{"compound": "CuMgVO₄", "space_group": "Cmcm, orthorhombic", "method": "r2SCAN", "specific heat (300 K) [J/g·K]": 0.671}